First-principles data

NaLi2F3 [Immm] was studied in PBE, where its conventional cell volume (Z = 2) equals 122.4 Å³.

CdInGaSiAs4 [I-4] was studied in HSE06, where its conventional cell volume equals 394.8 Å³ and its number of formula units Z equals 2.

Within SevenNet-l3i5 (machine-learned potential), beta-SbO2 [C2/c] is found to have a conventional cell volume of 327.9 Å³ and a number of atoms in the cell of 24.

Within r2SCAN+rVV10, C8H12CuN6O6S2 [P21/c, monoclinic] is found to have a conventional cell volume (Z = 2) of 734.3 Å³.

the Pa-Pt-Sn compound PaPt2Sn2 [P21/m, monoclinic] was studied in r2SCAN, where its conventional cell volume (10 atoms) equals 220.1 Å³.

the In-Ag-Sn compound InAg2Sn4 [C2/m, monoclinic] was studied in HSE06, where its conventional cell volume equals 353.2 Å³, its number of formula units Z equals 2 and its volume per atom equals 25.23 Å³.

Within PBEsol, Zr12Ir2TeSe3 [P-6, hexagonal] is found to have a conventional cell volume of 357.6 Å³ and a number of formula units Z of 1.

the Ta-Rh-Co-Zn compound TaRhCoZn [I-4m2, tetragonal] was studied in BEEF-vdW, where its conventional cell volume (8 atoms) equals 112.7 Å³.

Nb4Pd7Mo8Se8S16 [R3m, rhombohedral] was studied in r2SCAN, where its conventional cell volume (hexagonal axes) equals 2399 Å³ and its number of formula units Z equals 3.

TaNbAu3 [Cmcm] was studied in WC, where its conventional cell volume equals 343.3 Å³ and its number of formula units Z equals 4.

Within LDA+U, cerium nickel zirconium oxide (Ce2NiZrO6) [Fm-3m, cubic] (remark: doubtful) is found to have a conventional cell volume (Z = 4) of 490.9 Å³.

stannite-type Cu2CoSiS4 was studied in SevenNet-0 (machine-learned potential), where its conventional cell volume equals 282.7 Å³ and its number of atoms in the cell equals 16.

RbVI3 [P63/mmc] was studied in PBEsol (remark: not the ground state), where its conventional cell volume (10 atoms) equals 365.1 Å³.

Within vdW-DF3-opt1, TaWMo4RuIr [Pmm2, orthorhombic] is found to have a conventional cell volume of 123.9 Å³ and a number of atoms in the cell of 8.

sodium oxide (Na2O) [Fm-3m, cubic] was studied in HSE06, where its conventional cell volume equals 167.2 Å³ and its number of formula units Z equals 4.

titanium zinc nitride (Ti3ZnN) [Pm-3m, cubic] was studied in PBEsol, where its conventional cell volume (5 atoms) equals 66.89 Å³ and its volume per atom equals 13.38 Å³.

Within r2SCAN, CsMnOSe [P4/nmm, tetragonal] (remark: not the ground state) is found to have a conventional cell volume (Z = 2) of 204.4 Å³.

CoNiGeSi [Pmc21, orthorhombic] was studied in PBEsol, where its conventional cell volume (8 atoms) equals 97.82 Å³.

Within PBE, YAlB2O6 [C2/c, monoclinic] is found to have a conventional cell volume of 353.6 Å³ and a number of atoms in the cell of 40.

MgZn3Sb2S [P4/mmm, tetragonal] was studied in PET-MAD-S 1.6 (machine-learned potential), where its conventional cell volume (Z = 1) equals 166.5 Å³.

Within SevenNet-l3i5 (machine-learned potential), sodium silver vanadium telluride (NaAg3VTe4) [P-43m, cubic] is found to have a conventional cell volume of 292.5 Å³ and a number of atoms in the cell of 9.

Within r2SCAN, potassium strontium ruthenium oxide (KSr3RuO6) [R-3c, rhombohedral] is found to have a conventional cell volume (hexagonal axes) of 979.4 Å³ and a number of formula units Z of 6.

ordered Mg0.5Zn0.5O [P3m1, trigonal] was studied in CHGNet 0.3.0 (machine-learned potential), where its conventional cell volume (12 atoms) equals 118.7 Å³.

scandium titanium niobium nitride (Sc3TiNb3N8) [R-3m, rhombohedral] was studied in r2SCAN, where its conventional cell volume (hexagonal axes, Z = 3) equals 505.8 Å³.